| Compound | Space group | Method | Result |
|---|---|---|---|
| orthorhombic Al$_3$InLa | Imma, no. 74 | r²SCAN | unscreened plasma energy of the conduction electrons 4.29 eV; minimum unscreened ħω_p over polarizations 3.49 eV; ħω of the lowest plasmon 13.08 eV; plasmonic FOM (−Re ε/Im ε) at 633 nm 0.48; solar absorptivity of the opaque material 30 %; visible light transmission (VLT) through a 10 nm film 14 % |
| tetragonal B$_2$GaHf$_2$Ir$_5$ | P4/mbm, no. 127 | r²SCAN | unscreened plasma energy of the conduction electrons 4.46 eV; minimum unscreened ħω_p over polarizations 2.00 eV; ħω of the lowest plasmon 22.14 eV; solar absorptivity of the opaque material 47 %; visible light transmission (VLT) through a 10 nm film 27 %; hyperbolic spectral bandwidth Δ(ħω) 0.45 eV |
| rhombohedral Ba$_2$Ca$_2$Mg$_{15}$ | R$\bar{3}$m, no. 166 | r²SCAN | unscreened plasma energy of the conduction electrons 3.64 eV; minimum unscreened ħω_p over polarizations 3.49 eV; ħω of the lowest plasmon 9.64 eV; plasmonic FOM (−Re ε/Im ε) at 633 nm 1.6; solar absorptivity of the opaque material 22 %; visible light transmission (VLT) through a 10 nm film 35 % |
| tetragonal Ag$_7$Ga$_2$Mg$_3$ | I4/mmm, no. 139 | r²SCAN | unscreened plasma energy of the conduction electrons 7.32 eV; ħω of the lowest plasmon 9.33 eV; plasmonic FOM (−Re ε/Im ε) at 633 nm 1.1; solar absorptivity of the opaque material 21 %; visible light transmission (VLT) through a 10 nm film 28 %; hyperbolic spectral bandwidth Δ(ħω) 0.00 eV |
| Ba2AgIn3Al4 | P-4m2 | r²SCAN | unscreened plasma energy of the conduction electrons 3.71 eV; minimum unscreened ħω_p over polarizations 2.38 eV; ħω of the lowest plasmon 11.19 eV; solar absorptivity of the opaque material 41 %; visible light transmission (VLT) through a 10 nm film 18 %; hyperbolic spectral bandwidth Δ(ħω) 0.00 eV |
| SrCu4As3 | P4/mmm | r²SCAN | unscreened plasma energy of the conduction electrons 3.84 eV; ħω of the lowest plasmon 15.11 eV; solar absorptivity of the opaque material 53 %; visible light transmission (VLT) through a 10 nm film 31 %; hyperbolic spectral bandwidth Δ(ħω) 0.00 eV; interband ε$_2$ averaged over 800–2500 nm 16 |
| trigonal Ca$_2$Pd$_6$Sn | P$\bar{3}$m1, no. 164 | r²SCAN | unscreened plasma energy of the conduction electrons 4.34 eV; minimum unscreened ħω_p over polarizations 3.71 eV; plasmonic FOM (−Re ε/Im ε) at 633 nm 0.30; solar absorptivity of the opaque material 40 %; visible light transmission (VLT) through a 10 nm film 29 %; hyperbolic spectral bandwidth Δ(ħω) 0.00 eV |
| Ca2Ag3Al5 | P-4m2 | r²SCAN | unscreened plasma energy of the conduction electrons 5.22 eV; minimum unscreened ħω_p over polarizations 3.95 eV; ħω of the lowest plasmon 11.73 eV; plasmonic FOM (−Re ε/Im ε) at 633 nm 0.24; solar absorptivity of the opaque material 34 %; visible light transmission (VLT) through a 10 nm film 19 % |